Computed values

At the r2SCAN level, CaAuInGa (Cmc21) shows an energy above hull of 22 meV/atom, a cohesive energy of 3.30 eV/atom, a states at Fermi level of 0.26 per eV per atom, an unenhanced Sommerfeld coefficient of 2.48 mJ/(mol K²), a density of 8.10 g/cm³ and a formation energy with spin-orbit coupling of -0.633 eV/atom.
At the r2SCAN level, Y2Rh5Al2Sn (P4/mbm) shows an energy above hull of 65 meV/atom, a cohesive energy of 5.51 eV/atom, a states at Fermi level of 0.15 per eV per atom, an unenhanced Sommerfeld coefficient of 3.5 mJ/(mol K²), a density of 8.45 g/cm³ and a formation energy with spin-orbit coupling of -0.915 eV/atom.
According to r2SCAN, AgPtZn2 (P4/mmm) has an energy above hull of 51 meV/atom, a cohesive energy of 3.21 eV/atom, a states at Fermi level of 0.21 per eV per atom, an unenhanced Sommerfeld coefficient of 1.96 mJ/(mol K²), a density of 12.09 g/cm³ and a formation energy with spin-orbit coupling of -0.318 eV/atom.
At the r2SCAN level, In7Ni3 (Im-3m) shows an energy above hull of 0.0 meV/atom, a cohesive energy of 3.26 eV/atom, a states at Fermi level of 0.21 per eV per atom, an unenhanced Sommerfeld coefficient of 5.0 mJ/(mol K²) and a density of 8.39 g/cm³.
According to r2SCAN, PPd3Sr (Cm) has an energy above hull of 11 meV/atom, a cohesive energy of 4.35 eV/atom, a states at Fermi level of 0.28 per eV per atom, an unenhanced Sommerfeld coefficient of 3.35 mJ/(mol K²) and a density of 7.68 g/cm³.
At the r2SCAN+rVV10 level, La2AsTe (P4/mmm) shows an energy above hull of 74 meV/atom, a cohesive energy of 5.34 eV/atom, a states at Fermi level of 0.38 per eV per atom, an unenhanced Sommerfeld coefficient of 3.56 mJ/(mol K²), a density of 6.32 g/cm³ and a formation energy with spin-orbit coupling of -1.829 eV/atom.
At the r2SCAN level, Au5In4 (C2/m) shows an energy above hull of 115 meV/atom, a cohesive energy of 3.10 eV/atom, a states at Fermi level of 0.27 per eV per atom, an unenhanced Sommerfeld coefficient of 5.85 mJ/(mol K²), a density of 12.99 g/cm³ and a formation energy with spin-orbit coupling of -0.130 eV/atom.
According to r2SCAN, InP2Sc6Se3 (C2/m) has an energy above hull of 92 meV/atom, a cohesive energy of 4.96 eV/atom, a states at Fermi level of 0.35 per eV per atom, an unenhanced Sommerfeld coefficient of 9.8 mJ/(mol K²) and a density of 4.58 g/cm³.
According to r2SCAN, C3HfTa2 (Immm) has an energy above hull of 4 meV/atom, a cohesive energy of 8.37 eV/atom, a states at Fermi level of 0.26 per eV per atom, an unenhanced Sommerfeld coefficient of 3.66 mJ/(mol K²), a density of 13.87 g/cm³ and a formation energy with spin-orbit coupling of -0.841 eV/atom.
At the r2SCAN level, FeHf3Pd12 (P4/mmm) shows an energy above hull of 0.0 meV/atom, a cohesive energy of 5.27 eV/atom, a states at Fermi level of 0.10 per eV per atom, an unenhanced Sommerfeld coefficient of 3.7 mJ/(mol K²), a density of 12.55 g/cm³ and a formation energy with spin-orbit coupling of -0.709 eV/atom.
According to r2SCAN, Y2Ga3Si2 (C2/m) has an energy above hull of 82 meV/atom, a cohesive energy of 4.30 eV/atom, a states at Fermi level of 0.25 per eV per atom, an unenhanced Sommerfeld coefficient of 4.06 mJ/(mol K²) and a density of 5.49 g/cm³.
At the r2SCAN level, Ag4Ba2Ga3Sn (P-4m2) shows an energy above hull of 72 meV/atom, a cohesive energy of 3.05 eV/atom, a states at Fermi level of 0.58 per eV per atom, an unenhanced Sommerfeld coefficient of 13.7 mJ/(mol K²), a density of 7.07 g/cm³ and a formation energy with spin-orbit coupling of -0.321 eV/atom.